DFT results

Cs4Al4Si19 (R3c, #161)
functional: LAK
total magnetic moment per formula unit: 0.00 μB

BaFeRuO6 (P312, #149)
functional: DFT-r2SCAN
remark: other calculations of this phase find no net moment
total magnetic moment per formula unit: 5.99 μB